Calculated properties

formula	space group	functional	net magnetic moment [μB per formula unit]
SrGeOSe2	P212121	r2SCAN	0.00